Simulation summary

At the a calculation of effective masses (r2SCAN on HSE06's structure, without spin-orbit coupling) level, NaLaSe2 (space group R-3m) shows a splitting between the spin-up and spin-down valence band maxima of 0.00 eV and a r2SCAN mean effective mass m* of the heavier carrier type of 1.42 m_0.

At the a calculation of effective masses (r2SCAN on HSE06's structure, without spin-orbit coupling) level, In$_{2}$GeSiO$_{6}$ (space group P$\bar{3}$1c, #163) shows a splitting between the spin-up and spin-down valence band maxima of 0.00 eV.

At the a calculation of effective masses (r2SCAN on HSE06's structure, without spin-orbit coupling) level, Hg$_{4}$SiS$_{6}$ (space group Cc, #9) shows a splitting between the spin-up and spin-down valence band maxima of 0.00 eV and a r2SCAN mean effective mass m* of the heavier carrier type of 1.93 m_0.

According to a calculation of effective masses (r2SCAN on HSE06's structure, without spin-orbit coupling), spinel CdAl2O4 (space group Fd-3m) has a splitting between the spin-up and spin-down valence band maxima of 0.00 eV.

According to a calculation of effective masses (r2SCAN on HSE06+D3's structure, without spin-orbit coupling), ScAlSe3 (space group Ama2) has a splitting between the spin-up and spin-down valence band maxima of 0.00 eV.

According to a calculation of effective masses (r2SCAN on HSE06's structure, without spin-orbit coupling), barium gallate (space group Cm, #8) has a splitting between the spin-up and spin-down valence band maxima of 0.00 eV.

According to a calculation of effective masses (r2SCAN on HSE06's structure, without spin-orbit coupling), Ba2PbTeO6 (space group C2/m) has a splitting between the spin-up and spin-down valence band maxima of 0.00 eV.

At the a calculation of effective masses (r2SCAN on HSE06's structure, without spin-orbit coupling) level, CuGaSi2As4 (space group P-42c) shows a splitting between the spin-up and spin-down valence band maxima of 0.00 eV and a r2SCAN mean effective mass m* of the heavier carrier type of 0.32 m_0.

At the a calculation of effective masses (r2SCAN on HSE06's structure, without spin-orbit coupling) level, InGaO$_{3}$ (space group R$\bar{3}$, #148) shows a splitting between the spin-up and spin-down valence band maxima of 0.00 eV.